Computed values

formula  space group  system  functional  result
rhombohedral zirconium disulphide (ZrS2)  No. 166  Co replacing Zr (Co_Zr)  r²SCAN+rVV10 with HSE06 band edges  emission linewidth at 300 K for electron capture by the 0 charge state 0.30 eV
FePd2Pt  P4/mmm  double counting: fixed, kelvin: 600  r²SCAN+DMFT at 600 K with a fixed double counting  DMFT magnetic-ion character of the band-edge states (lesser of the two edge values, 0 if there is no gap or a broad band defines it) 0.00 %